Computed values

Crystal, Symmetry, Method, Remark, Result
KCN, Pmmn, DFT (LDA), -, volume of the conventional unit cell (6 atoms) 121.7 Å³
L12 Pt3In, Pm-3m, DFT-PBEsol, -, volume of the conventional unit cell 63.65 Å³; number of atoms in the cell 4
Ti4Ir4Si3Ge, Pm, DFT-HSE06, -, volume of the conventional unit cell 174.3 Å³; number of atoms in the cell 12; volume per atom 14.53 Å³
ordered Tl2Hf0.25Ti0.75O5, Pm, DFT-HSE06, -, volume of the conventional unit cell 413.8 Å³; number of atoms in the cell 32; volume per atom 12.93 Å³
ordered LaTe0.75S0.25, Cmmm, r²SCAN+rVV10, -, volume of the conventional unit cell (16 atoms) 506.7 Å³; volume per atom 31.67 Å³
CaMn2Sb2, P-3m1, DFT-PBE, -, volume of the conventional unit cell (5 atoms) 128.3 Å³
In3Ga2P2Bi3, R3m, PET-OMat-S (machine-learned potential), -, volume of the conventional unit cell (hexagonal axes) 960.2 Å³; number of formula units Z 3; volume per atom 32.01 Å³
ordered Sc0.5In0.25Al0.25N, I-4m2, PET-MAD-S 1.6 (machine-learned potential), -, volume of the conventional unit cell (16 atoms) 175.6 Å³
Sr2PtSe, R-3m, vdW-DF-cx, -, "volume of the conventional unit cell (hexagonal axes, Z = 3) 351.0 Å³"
PbNaO2, P4/mmm, DFT-PBE, -, volume of the conventional unit cell 58.68 Å³; number of atoms in the cell 4
epsilon-Bi2O3, Pccn, r²SCAN+rVV10, -, volume of the conventional unit cell (20 atoms) 346.2 Å³
NbP, I4_1md, DFT-r2SCAN, -, volume of the conventional unit cell 127.7 Å³; number of atoms in the cell 8; volume per atom 15.96 Å³
Re3Pt12Cu, P4/mmm, r²SCAN+rVV10, -, volume of the conventional unit cell 235.9 Å³; number of atoms in the cell 16
NbNiSi, Pnma, HISS, -, volume of the conventional unit cell (12 atoms) 157.8 Å³
ZrCuPb, P6_3/mmc, DFT-PBE, -, volume of the conventional unit cell (Z = 2) 118.7 Å³; volume per atom 19.79 Å³
ordered NiZnP0.5As0.5, P4mm, DFT-PBEsol, -, volume of the conventional unit cell (6 atoms) 78.54 Å³
SnPbTe2, P4/nmm, PET-OMAD-S (machine-learned potential), -, volume of the conventional unit cell 258.1 Å³; number of atoms in the cell 8
As2Te2Se, P21/c, r²SCAN+D4, -, volume of the conventional unit cell (Z = 4) 591.6 Å³
Ti3CuRh2, P4/mmm, DFT-r2SCAN, -, volume of the conventional unit cell 87.37 Å³; number of atoms in the cell 6
Hf2Ta3Pt, R-3m, mBEEF, -, "volume of the conventional unit cell (hexagonal axes, 18 atoms) 330.9 Å³"
YCu2Si2, I4/mmm, DFT-PBEsol, -, volume of the conventional unit cell 152.9 Å³; number of formula units Z 2
LuTaN2, P6_3/mmc, DFT (LDA), -, volume of the conventional unit cell 88.73 Å³; number of atoms in the cell 8
TaHf7N4, P3m1, DFT-PBEsol, -, volume of the conventional unit cell 178.8 Å³; number of formula units Z 1
Mg2PtH4, Fmmm, SevenNet-0 (machine-learned potential), doubtful: it relaxed to a cell whose proportions differ from the given one's by over 8%, volume of the conventional unit cell (28 atoms) 250.6 Å³